r2SCAN run on Au₃Pd₄Ta (space group C2/m, #12) finished: N(E_F) with SOC = 0.50 per eV per atom
r2SCAN run on RhNiTi₆ (space group I4/mmm, #139) (remark: metallic, and in good metals electrons carry most of the heat) finished: Pugh's ductility index (B/G) = 2.27, longitudinal acoustic velocity = 6.15 km/s, transverse sound velocity = 3.24 km/s, average speed of sound = 3.63 km/s, characteristic Debye temperature Θ = 433 K, κ_ph,min = 1.1 W/m·K
r2SCAN+U run on YBiFe₆B₈O₂₄ (space group P2, #3) finished: principal EFG component V_zz at the Y site = -5.23 ×10²¹ V/m², quadrupole asymmetry parameter for yttrium = 0.05, principal EFG component V_zz at the Bi site = -11.9 ×10²¹ V/m², quadrupole asymmetry parameter for bismuth = 0.10, abs(C_Q) for Bi = 122 MHz, max. NQR freq. (Bi) = 20.3 MHz
HSE06 run on Hf₁₆.₆₇Si₁₆.₆₇O₆₆.₆₇ glass, Ce_Si center (remark: this method missed its lab check; a learned potential made the glass; only 3 of 6 sites gave a value) finished: standard deviation of the vertical +1 → 0 trap level above the valence band edge, taken over sites = 0.08 eV
PET-OMAD-S (machine-learned potential) run on In₂Sc₃YN₆ (space group Amm2, #38), -1.2% biaxial strain in the (001) plane finished: cell volume per atom = 12.0 A^3/atom
HSE06 run on chalcopyrite CdSiAs₂ (space group I4̄2d, #122) finished: calculated electronic band gap = 1.43 eV; vs experiment: band gap 1.6 eV (chalcopyrite, 298 K)
r2SCAN run on AlNiTa₂ (space group P4mm, #99) finished: principal EFG component V_zz at the Ni site = -0.92 ×10²¹ V/m², quadrupole asymmetry parameter for nickel = 0.00, abs(C_Q) for Ni = 3.60 MHz, max. NQR freq. (Ni) = 1.80 MHz, principal EFG component V_zz at the Al site = -0.81 ×10²¹ V/m², quadrupole asymmetry parameter for aluminum = 0.00
LDA run on CdMg₂O₃ (space group I4/mmm, #139) finished: calculated electronic band gap = 1.10 eV